DFT results

* Ta2Se [P4/nmm], (001) surface: r2SCAN+D4 surface energy σ 0.20 J m-2
* trigonal Ga4NP2Sb(11-20) slab [No. 156], d_slab = 3.8 Å: r²SCAN surface energy σ 0.21 J m-2
* PtAg [Pmmn], (010) surface, 7.1 Å film: GGA-PBEsol surface energy σ 1.37 J m-2
* tetragonal NaLi2Ag2(211) slab [No. 123]: r²SCAN surface energy σ 0.49 J m-2
* hexagonal K4MgCdSn2(11-20) slab [No. 187], d_slab = 10.4 Å: GGA-PBEsol surface energy σ 0.35 J m-2
* Zr2Co2Zn [Immm], (013) surface: r²SCAN surface energy σ 2.01 J m-2
* orthorhombic TaSbO4(011) slab [No. 33]: r2SCAN+rVV10 surface energy σ 1.11 J m-2
* VMo4Ir5 [P4/mmm], (110) surface, 5.8 Å film: GGA-PBEsol surface energy σ 3.54 J m-2
* rhombohedral Bi2GaAsTe6(0001) slab [No. 146]: r2SCAN+rVV10 surface energy σ 0.15 J m-2
* tetragonal ReNi(001) slab [No. 123]: r²SCAN surface energy σ 3.16 J m-2
* monoclinic GeSiC(010) slab [No. 8], d_slab = 8.3 Å: optB88-vdW (remark: doubtful: it includes the strain energy of another functional's geometry) surface energy σ 1.30 J m-2
* tetragonal LuIrSi3(101) slab [No. 107]: r²SCAN surface energy σ 1.32 J m-2
* orthorhombic SmMg2Pt(010) slab [No. 63]: r²SCAN surface energy σ 0.95 J m-2
* triclinic MnGa2(121) slab [No. 2]: r²SCAN surface energy σ 0.90 J m-2
* ordered chalcopyrite ZnSnP2(103) slab: r²SCAN surface energy σ 0.91 J m-2
* orthorhombic Sr3Hf2O7(100) slab [No. 63]: r²SCAN surface energy σ 0.79 J m-2
* tetragonal Al2BiAs(001) slab [No. 122]: r2SCAN+rVV10 surface energy σ 0.92 J m-2
* tetragonal BaIrGe(100) slab [No. 129], d_slab = 10.5 Å: HSE06 (remark: doubtful: it includes the strain energy of another functional's geometry) surface energy σ 0.79 J m-2
* tetragonal InSn2Br5(001) slab [No. 140], same facet, different termination: r2SCAN+rVV10 (remark: may be polar) surface energy σ 0.36 J m-2
* tetragonal Ti5AlSb2(110) slab [No. 140]: r²SCAN surface energy σ 1.51 J m-2
* stannite CuZn2InSe4(110) slab: r2SCAN+rVV10 surface energy σ 0.56 J m-2
* Mo6Ni7 [R-3m], (10-11) surface, 4.0 Å film: EAM (force field) surface energy σ 2.26 J m-2
* triclinic Cs6PtGa4S10(01-1) slab [No. 2]: r²SCAN surface energy σ 0.14 J m-2
* cubic Zr3Ni2AlN(111) slab [No. 227], NSP calculation: r²SCAN surface energy σ 2.01 J m-2
* Au2Bi3 [P63/mmc], (0001) surface: r2SCAN+rVV10 surface energy σ 0.66 J m-2
* Pt2CuIn4 [R-3m], (11-20) surface, 10.7 Å film: MACE-MPA-0 (machine-learned potential) surface energy σ 0.71 J m-2
* Cs2AuN3 [P4/mbm], (100) surface: r2SCAN+rVV10 surface energy σ 0.27 J m-2
* tetragonal ScPd4Au3(100) slab [No. 139], d_slab = 4.1 Å: HISS (remark: doubtful: it includes the strain energy of another functional's geometry) surface energy σ 1.38 J m-2
* orthorhombic CePtAl(011) slab [No. 44]: r²SCAN surface energy σ 1.04 J m-2
* hexagonal close-packed Tc(0001) slab, Tc termination above Tc: r²SCAN surface energy σ 2.34 J m-2
* monoclinic C3AsN3F8(10-1) slab [No. 15]: r2SCAN+rVV10 surface energy σ 0.13 J m-2
* tetragonal Ca4Zn3In(100) slab [No. 139], d_slab = 10.4 Å: HSE06 (remark: doubtful: it includes the strain energy of another functional's geometry) surface energy σ 0.67 J m-2